Simulation summary

Formula; Space group; Functional; D(EF) [per eV per atom]
Ta2Nb2Rh; I4/mmm; r²SCAN; 0.61
monoclinic TiTa6W2; C2/m; r²SCAN; 0.98
Mg6PdGa2; P-62m; r²SCAN; 0.37
rhombohedral Y3Pt8Zn; R3m; r²SCAN; 0.48
cubic La7Sb; Fm-3m; r²SCAN; 0.97
hexagonal Zr3Pd3Al2; P6_3/mcm; r²SCAN; 0.69
tetragonal La2Zn3Ga4Sn; P-4m2; r²SCAN; 0.22
orthorhombic Sc7Pt2S2; Imm2; r²SCAN; 0.74
monoclinic La8CoRh2Pt; P2/m; r²SCAN; 0.77
tetragonal Zr2RhGa2; P4/mbm; r²SCAN; 0.51
MgPt5Bi; P4/mmm; r²SCAN; 0.43
monoclinic Ti27CuP16; Cm; r²SCAN; 0.61
tetragonal LiThPt; P4/nmm; r²SCAN; 0.39
rhombohedral Au3Sb2; R-3m; r²SCAN; 0.42
trigonal Ba3LaTi2O9; P-3m1; r²SCAN; 0.35
hexagonal LaZnGe; P6_3/mmc; r²SCAN; 0.33
tetragonal TiNbNi2; P4/mmm; r²SCAN; 0.81
orthorhombic MnFeGe; Pnma; r²SCAN; 0.31
Au3In; P63/mmc; r²SCAN; 0.33
hexagonal Mg3Rh3CuZn2; P-62m; r²SCAN; 0.31
orthorhombic VP3; Imm2; r²SCAN; 0.071
monoclinic V2Ni3Pd4; C2/m; r²SCAN; 0.84
trigonal Nb4Ga2CN; P-3m1; r²SCAN; 0.33
tetragonal CaPt2Sn2; P4/nmm; r²SCAN; 0.39